DFT results

Calculations on GeAs2Te4 in #62 with r2SCAN+rVV10 yield an energy above the convex hull of 29 meV per atom, a cohesive energy of 2.88 eV per atom, a mass density of 5.95 g/cc and a formation energy E_f calculated with spin–orbit coupling (SOC) of 0.008 eV per atom. Experimentally, GeAs2Te4 (trigonal, R-3m) has a density of 6.26 g/cm³ (X-ray density).